Calculated properties

| crystal | space group | theory | result |
|---|---|---|---|
| La3Ti2N3O4 | No. 119 | MACE-MPA-0 (machine-learned potential) | cell volume (Z = 2) 322.9 Å³; volume per atom 13.45 Å³ |
| CuAgCoBr4 | No. 82 | BEEF-vdW | cell volume (Z = 2) 420.4 Å³ |